DFT results

compound	functional	remark	result
LuNiSb (110)/Ga2AsP (112) [zincblende (110)] heterojunction	r2SCAN+rVV10 with HSE06 band edges	-	valence band offset of LuNiSb with respect to Ga2AsP 0.690 eV; conduction band offset of LuNiSb with respect to Ga2AsP -0.726 eV
Fm-3m ZrO2(111) on R-3m B6As(0001)	r2SCAN+rVV10 with HSE06 band edges	-	valence band offset of ZrO2 with respect to B6As -2.36 eV; conduction band offset of ZrO2 with respect to B6As -0.758 eV
BaSrTi2O6 (100) [perovskite (110)]/CdZnTe2 (100) [zincblende (110)] heterojunction	r2SCAN+rVV10 with HSE06 band edges	-	valence band offset of BaSrTi2O6 with respect to CdZnTe2 -2.67 eV; conduction band offset of BaSrTi2O6 with respect to CdZnTe2 -0.89 eV
NdNbO4 (22-1)/Si (111) heterojunction	r2SCAN+rVV10 with HSE06 band edges	4f levels left out	valence band offset of NdNbO4 with respect to Si -4.11 eV; conduction band offset of NdNbO4 with respect to Si -0.0416 eV
SiB3 (010)/AlSb (110) heterojunction	r2SCAN+rVV10 with HSE06 band edges	-	valence band offset of SiB3 with respect to AlSb -0.671 eV; conduction band offset of SiB3 with respect to AlSb -0.0363 eV
RbBr (110)/rhombohedral Al2O3 (01-12) heterojunction	r2SCAN+rVV10 with HSE06 band edges	-	valence band offset of RbBr with respect to Al2O3 0.701 eV; conduction band offset of RbBr with respect to Al2O3 -2.13 eV
Bi2S3 (100)/Si (100) heterojunction, coincidence cell 3	r2SCAN+rVV10 with HSE06 band edges	-	valence band offset of Bi2S3 with respect to Si -0.934 eV; conduction band offset of Bi2S3 with respect to Si -0.423 eV
BaNiO3 (10-10)/BiTaO4 (010) heterojunction	r2SCAN+rVV10 with HSE06 band edges	-	valence band offset of BaNiO3 with respect to BiTaO4 -0.432 eV; conduction band offset of BaNiO3 with respect to BiTaO4 -1.45 eV